Computed values

| Formula | Space group | Theory | Result |
|---|---|---|---|
| Ca2Ga2S3Se2 | P-3m1 | r²SCAN | volume of the conventional unit cell 217.0 Å³; number of atoms in the cell 9 |
| CoSi | Pnma | MACE-MPA-0 (machine-learned potential) | unit cell volume (8 atoms) 92.67 Å³ |
| S3SbSc | Pnma | r²SCAN | unit cell volume 473.8 Å³; number of formula units Z 4; volume per atom 23.69 Å³ |
| GaIn2N4Sc | R-3m | PBEsol | cell volume V (hexagonal axes) 274.2 Å³; number of formula units Z 3 |
| Y5C3P | Cm | r²SCAN | unit cell volume 371.7 Å³; number of atoms in the cell 18 |
| Cs3HO4S | P-43m | PBEsol | volume of the unit cell 207.9 Å³; number of formula units Z 1 |
| CuK2P | Cmcm | PBE | cell volume 430.1 Å³; number of formula units Z 4 |
| La6MoO12 | R-3 | r²SCAN | cell volume V (hexagonal axes, 57 atoms) 912.0 Å³ |
| Au2C3Co3PdY6 | C2/m | PBEsol | cell volume V 522.7 Å³; number of formula units Z 2; volume per atom 17.42 Å³ |
| Lu3MgO | Pm-3m | r²SCAN | unit cell volume (5 atoms) 102.8 Å³ |
| AlAsIn4N4 | Imm2 | r²SCAN | conventional cell volume 333.0 Å³; number of atoms in the cell 20 |
| CsKO6Rb2Te2 | P-3 | r2SCAN+rVV10 | unit-cell volume 262.9 Å³; number of formula units Z 1 |